Calculations on In2Si3TeO12 in P2 with hybrid DFT (HSE06) yield a cell volume (18 atoms) of 182.2 Å³.